According to r2SCAN+rVV10, hexagonal BaLaAgBr6 (P-6) has a cell volume of 267.8 Å³ and a number of atoms in the cell of 9.
According to r2SCAN meta-GGA, rhombohedral BaZn(CO3)2 (R-3c) has a cell volume V (hexagonal axes, Z = 6) of 744.0 Å³ and a volume per atom of 12.40 Å³.
According to r2SCAN+SOC, tetragonal LiSrP (P4/nmm) has a cell volume of 130.5 Å³, a number of formula units Z of 2 and a volume per atom of 21.76 Å³.
According to HISS, tetragonal BeZnSnPbSb4 (I-4) has a unit cell volume (Z = 2) of 477.7 Å³.
At the HSE06 hybrid DFT level, argyrodite Cu8SiS6 shows a conventional cell volume of 474.9 Å³, a number of formula units Z of 2 and a volume per atom of 15.83 Å³.
According to DFT (PBEsol), rhombohedral Zr2Ta3Ir (R-3m) has a unit cell volume (hexagonal axes, Z = 3) of 340.4 Å³ and a volume per atom of 18.91 Å³.
At the PET-OMat-S (machine-learned potential) level, tetragonal CoCuAl4 (P4/mmm) shows a cell volume V (6 atoms) of 93.46 Å³.
At the r2SCANh level, ErFeO3 (Pnma) shows a unit-cell volume of 218.6 Å³ and a number of formula units Z of 4.
At the WC level, MgZn3O4 (Pm) shows a volume of the unit cell of 95.49 Å³ and a number of formula units Z of 1.
According to HSE06 hybrid DFT, orthorhombic CsKTlTaSe4 (I222) has a unit cell volume of 575.3 Å³ and a number of atoms in the cell of 16.
According to DFT (PBEsol), monoclinic CdZn2S3 (Cc) has a unit cell volume of 501.0 Å³ and a number of formula units Z of 4.
According to HISS, L12 AuCu3 (Pm-3m) has a unit cell volume of 53.51 Å³ and a number of atoms in the cell of 4.
According to DFT (PBEsol), Y4Ag4SeS3Te4 (Pm) has a cell volume of 400.6 Å³, a number of atoms in the cell of 16 and a volume per atom of 25.04 Å³.
At the r2SCAN+rVV10 level, Cm2SiAt2 (P-3m1) shows a unit-cell volume of 175.3 Å³ and a number of atoms in the cell of 5.
According to WC, cubic Sn3PbTe4 (Pm-3m) has a unit cell volume of 257.2 Å³, a number of atoms in the cell of 8 and a volume per atom of 32.15 Å³.
At the PET-MAD-S 1.6 (machine-learned potential) level, tetragonal W4BTe (I-4m2) shows a conventional cell volume (Z = 2) of 203.0 Å³.
At the r2SCAN meta-GGA level, Co4NiIr5 (R3m) shows a unit cell volume (hexagonal axes) of 384.3 Å³ and a number of formula units Z of 3.
At the r2SCAN meta-GGA level, tetragonal W4NbMo5 (P4/mmm) shows a volume of the unit cell of 160.0 Å³ and a number of atoms in the cell of 10.
At the DFT (PBEsol) level, chalcopyrite magnesium silicon arsenide shows a unit cell volume (16 atoms) of 374.0 Å³.
According to SCAN, tetragonal InYSn2 (P4/mmm) has a unit cell volume of 100.4 Å³ and a number of formula units Z of 1.
According to r2SCAN meta-GGA, tetragonal LaRhGe (P4/nmm) has a unit cell volume (Z = 2) of 132.2 Å³.
At the r2SCAN meta-GGA level, theta-CuAl2 (I4/mcm) shows a conventional cell volume (12 atoms) of 172.2 Å³.
At the SCAN level, tetragonal K2NaZrSeBrF4 (I4mm) shows a unit cell volume (20 atoms) of 434.4 Å³ and a volume per atom of 21.72 Å³.
At the DFT (PBE) level, tetragonal Ba2TiSnO6 (P4/mmm) shows a cell volume V (Z = 1) of 137.8 Å³.